Computed values

rhombohedral ordered AlP₀.₂As₀.₆Sb₀.₂ (R3m, #160) was studied in PBEsol, where its cell volume V (hexagonal axes, 30 atoms) equals 705.5 Å³.

Within MACE-MPA-0 (machine-learned potential), orthorhombic HfTiGe₂Si₂ (F222, #22) is found to have a cell volume V of 385.1 Å³, a number of formula units Z of 4 and a volume per atom of 16.05 Å³.

Within PBEsol, tetragonal FePd₄In₅ (P4/mmm, #123) is found to have a cell volume V of 167.8 Å³, a number of atoms in the cell of 10 and a volume per atom of 16.78 Å³.

Within PET-OMat-S (machine-learned potential), SnO2 (I4/mmm) is found to have a cell volume V (24 atoms) of 719.7 Å³ and a volume per atom of 29.99 Å³.

Within r2SCAN0, clathrate-I Ge₁₉Sb₄I₄ is found to have a cell volume V (Z = 2) of 1287 Å³.

Within PBEsol, monoclinic Cu₅BiO₅ (C2/m, #12) is found to have a cell volume V (22 atoms) of 253.8 Å³.

trigonal In₅AlN₆ (P31m, #157) was studied in HSE06, where its cell volume V (12 atoms) equals 173.6 Å³.

Within PET-OMAD-S (machine-learned potential), rhombohedral Ba₄As₂HBr (R3̄m, #166) is found to have a cell volume V (hexagonal axes, Z = 3) of 823.6 Å³ and a volume per atom of 34.32 Å³.

Within vdW-DF3-opt2, α-iron tetraphosphide is found to have a cell volume V (30 atoms) of 431.4 Å³.

Within SevenNet-l3i5 (machine-learned potential), Rb2LaReN4 (I-4) (remark: doubtful: it relaxed to a cell whose proportions differ from the given one's by over 8%) is found to have a cell volume V (Z = 2) of 347.4 Å³.

monoclinic WTiSi₂ (P2₁/m, #11) was studied in r2SCAN, where its cell volume V (Z = 2) equals 115.0 Å³.

Within r2SCAN+rVV10, SiSe2 (P21/c) is found to have a cell volume V of 1356 Å³ and a number of atoms in the cell of 48.

Au2CdGeO4 (P-3m1) was studied in PBE+D3(BJ), where its cell volume V (8 atoms) equals 108.7 Å³ and its volume per atom equals 13.58 Å³.

Within HSE06, Ag2ZnSiSe4 (I-4) is found to have a cell volume V of 390.2 Å³ and a number of formula units Z of 2.

Within r2SCAN, hexagonal Ca₆RhAg₂ (P6̄2m, #189) is found to have a cell volume V (9 atoms) of 255.7 Å³ and a volume per atom of 28.41 Å³.

rhombohedral Bi₂PbSnO₆ (R3̄, #148) was studied in PBE, where its cell volume V (hexagonal axes) equals 511.6 Å³ and its number of formula units Z equals 3.

Within PBEsol, tetragonal Y₄LuSb₅ (I4/m, #87) is found to have a cell volume V of 566.3 Å³ and a number of atoms in the cell of 20.

orthorhombic CoAsTe (Pmn2₁, #31) was studied in r2SCAN+rVV10, where its cell volume V (Z = 2) equals 109.3 Å³ and its volume per atom equals 18.21 Å³.

rhombohedral Bi₂Te₂Se (R3m, #160) was studied in GFN1-xTB (tight binding), where its cell volume V (hexagonal axes, Z = 3) equals 432.5 Å³.

tetragonal Sr₄Bi₂O (I4/mmm, #139) was studied in PBE, where its cell volume V equals 451.6 Å³ and its number of atoms in the cell equals 14.

Within PET-OMat-S (machine-learned potential), tetragonal ordered GeS₀.₂Se₀.₈ (I4/m, #87) is found to have a cell volume V of 445.0 Å³, a number of atoms in the cell of 20 and a volume per atom of 22.25 Å³.

Rh2As (Fm-3m) was studied in HSE12, where its cell volume V equals 179.0 Å³ and its number of atoms in the cell equals 12.

Within PET-OMat-S (machine-learned potential), orthorhombic Cd₃PbS₄ (Amm2, #38) is found to have a cell volume V (Z = 2) of 455.9 Å³.

Within PBE, monoclinic ZnGaS₂Cl (P2/m, #10) is found to have a cell volume V of 106.2 Å³, a number of atoms in the cell of 5 and a volume per atom of 21.24 Å³.